DFT results

## W2AsTe4 in #164, temperature: 300
Boltzmann equation in r2SCAN+rVV10 results
mean lattice thermal conductivity in r2SCAN with dispersion forces at 300 K: 20.0 W/(m K)
lattice thermal conductivity in its worst direction at 300 K by the Boltzmann equation in r2SCAN: 0.96 W/(m K)
ratio of the best direction's lattice thermal conductivity to the worst's at 300 K by the Boltzmann equation in r2SCAN: 30.82
mean width of the phonons, as a share of their frequency, at 300 K by the Boltzmann equation in r2SCAN: 0.34 %
share of the lattice thermal conductivity that is tunnelling between modes at 300 K by the Boltzmann equation in r2SCAN: 0.28 %

## Mo2AsTe4 in #166, temperature: 300
Boltzmann equation in r2SCAN+rVV10 results
mean lattice thermal conductivity in r2SCAN with dispersion forces at 300 K: 18.9 W/(m K)
mean width of the phonons, as a share of their frequency, at 300 K by the Boltzmann equation in r2SCAN: 0.40 %
share of the lattice thermal conductivity that is tunnelling between modes at 300 K by the Boltzmann equation in r2SCAN: 0.61 %

## ReVS4 in #51, temperature: 300
Boltzmann equation in r2SCAN+rVV10 results
mean lattice thermal conductivity in r2SCAN with dispersion forces at 300 K: 46.3 W/(m K)
lattice thermal conductivity in its worst direction at 300 K by the Boltzmann equation in r2SCAN: 3.07 W/(m K)
ratio of the best direction's lattice thermal conductivity to the worst's at 300 K by the Boltzmann equation in r2SCAN: 26.33
mean width of the phonons, as a share of their frequency, at 300 K by the Boltzmann equation in r2SCAN: 0.25 %
share of the lattice thermal conductivity that is tunnelling between modes at 300 K by the Boltzmann equation in r2SCAN: 0.20 %